{"compound": "L12 Ni3Pt", "space_group": "Pm-3m", "method": "PBEsol", "cell volume (4 atoms) [Å³]": 46.65, "volume per atom [Å³]": 11.66}
{"compound": "In2GaSb2As", "space_group": "Imm2", "method": "PBE+D3(BJ)", "unit-cell volume [Å³]": 371.8, "number of formula units Z": 2, "volume per atom [Å³]": 30.98}
{"compound": "cubic PbZrO3", "space_group": "Pm-3m", "method": "r2SCAN", "unit cell volume [Å³]": 72.06, "number of atoms in the cell": 5, "volume per atom [Å³]": 14.41}
{"compound": "tetragonal CeAgOS", "space_group": "P4/nmm", "method": "MACE-MPA-0 (machine-learned potential)", "unit cell volume (8 atoms) [Å³]": 143.0}
{"compound": "rhombohedral Zr2Ti2Ru3N7", "space_group": "R3m", "method": "PBEsol", "cell volume (hexagonal axes, 42 atoms) [Å³]": 423.9}
{"compound": "Ni3Sn-type LaAl3", "space_group": "P63/mmc", "method": "SevenNet-l3i5 (machine-learned potential)", "volume of the conventional unit cell [Å³]": 178.7, "number of formula units Z": 2}
{"compound": "rhombohedral YBiAl2O6", "space_group": "R32", "method": "r2SCAN", "cell volume V (hexagonal axes, 30 atoms) [Å³]": 313.1}
{"compound": "trigonal Hf3TaSn2", "space_group": "P-3m1", "method": "PET-OMAD-S (machine-learned potential)", "unit cell volume [Å³]": 121.4, "number of formula units Z": 1}